Simulation summary

- Sr2InGeSe5 (space group Cmc2_1, #36): HSE06 hybrid DFT calculated band gap with SOC 0.00 eV
- K2Sn2O3 (space group I2_13, #199), negative charge carriers (e⁻): HSE06 with spin–orbit coupling maximum PF/τ at 300 K 12 ×10¹⁰ W/(m K² s), maximum PF/τ at 600 K 36 ×10¹⁰ W/(m K² s), maximum PF/τ at 900 K 59 ×10¹⁰ W/(m K² s)